DFT results

r²SCAN shifted to the HSE06 gap gives La3IO8 (Cmcm) a long-wavelength refractive index of 1.99, a high-frequency dielectric constant of 3.97, a n(589 nm) of 2.03, a Δn (long-wavelength limit) of 0.012, a Δn(589 nm) of 0.013 and an Abbe value of 40.
r2SCAN meta-GGA predicts that MoPt2 (Immm) has an interband ε2 at 3 eV of 31 and an interband ε2 at 5 eV of 9.1.